| compound | space group | theory | remark | result |
|---|---|---|---|---|
| NiAgAl4 | P4/mmm, #123 | PBEsol | - | unit cell volume 99.53 Å³; number of atoms in the cell 6; volume per atom 16.59 Å³ |
| MgBeHg2Te4 | P3m1, #156 | PET-MAD-S 1.6 (machine-learned potential) | - | volume of the conventional unit cell 254.8 Å³; number of atoms in the cell 8 |
| CuInSn | P42/mmc, #131 | optB86b-vdW | - | unit-cell volume 130.3 Å³; number of atoms in the cell 6; volume per atom 21.72 Å³ |
| yttrium monocarbide (YC) | P63/mmc, #194 | HISS+SOC | - | volume of the unit cell 66.44 Å³; number of formula units Z 2 |
| Rb2AuF | R-3m, #166 | r2SCAN | - | unit-cell volume (hexagonal axes, Z = 3) 363.5 Å³ |
| Mg2SnSiAs4 | I-4, #82 | LDA | - | volume of the conventional unit cell 395.0 Å³; number of formula units Z 2 |
| RbK3Na2Sb2 | P3m1, #156 | LDA | - | unit-cell volume (8 atoms) 283.3 Å³; volume per atom 35.41 Å³ |
| zinc blende niobium mononitride | F-43m, #216 | r2SCAN | - | unit cell volume (8 atoms) 107.1 Å³ |
| SbB3N3Br3 | Pmn21, #31 | r2SCAN+rVV10 | - | conventional cell volume 411.8 Å³; number of atoms in the cell 20 |
| calcite CaCO3 | R-3c | PET-OMAD-S (machine-learned potential) | - | cell volume (hexagonal axes) 364.4 Å³; number of atoms in the cell 30 |
| InCu4Sn | F-43m, #216 | r2SCAN | - | conventional cell volume 360.4 Å³; number of formula units Z 4 |
| InB5As6 | Amm2, #38 | GFN1-xTB (tight binding) | doubtful: it relaxed to a cell whose proportions differ from the given one's by over 8% | unit cell volume 419.9 Å³; number of formula units Z 2 |
| KAl7Si2F30 | P-3, #147 | r2SCAN | - | unit cell volume (40 atoms) 450.0 Å³ |
| Pd3Al | I4/mmm, #139 | PET-MAD-S 1.6 (machine-learned potential) | - | unit cell volume 116.3 Å³; number of atoms in the cell 8 |
| KAu3S2 | R-3m, #166 | MACE-MPA-0 (machine-learned potential) | - | conventional cell volume (hexagonal axes) 408.8 Å³; number of formula units Z 3; volume per atom 22.71 Å³ |
| Li2CuAs | Fm-3m, #225 | vdW-DF-cx | - | unit cell volume (Z = 4) 216.6 Å³ |
| MgSn2Cl6 | C2/m, #12 | r2SCAN+rVV10 | - | conventional cell volume 474.3 Å³; number of formula units Z 2; volume per atom 26.35 Å³ |
| ordered Mg0.25Zn0.75O | I4/mmm, #139 | PBEsol | - | conventional cell volume (16 atoms) 154.0 Å³ |
| Ac2O2BrCl | P4mm, #99 | PBEsol | - | unit cell volume (6 atoms) 130.2 Å³ |
| NbRuRhCu | P4mm, #99 | r2SCAN+D3(BJ) | - | unit-cell volume (4 atoms) 56.06 Å³; volume per atom 14.02 Å³ |
| cesium lead tribromide (CsPbBr3) | Cmcm, #63 | r2SCAN | - | unit cell volume 776.9 Å³; number of atoms in the cell 20; volume per atom 38.84 Å³ |
| anti-K2NiF4-type Sr4P2O | - | PBE | - | volume of the conventional unit cell (Z = 2) 373.1 Å³ |
| CsCrS2 | P-1, #2 | r2SCAN | - | cell volume V 246.9 Å³; number of atoms in the cell 8 |
| Lu2MoO6 | C2/c, #15 | r2SCAN | - | unit cell volume 877.0 Å³; number of atoms in the cell 72; volume per atom 12.18 Å³ |